First-principles data

formula  symmetry  functional  G_H [GPa]  isotropic Young's modulus in the Voigt–Reuss–Hill (VRH) scheme [GPa]  VRH Poisson's ratio  polycrystalline P-wave velocity [km/s]  v_t (polycrystal) [km/s]  elastic Debye temperature θ_D [K]
SnPb2CdTe3S  Pm  PET-MAD-S 1.6 (machine-learned potential)  16.08  41.84  0.301  2.829  1.510  159.5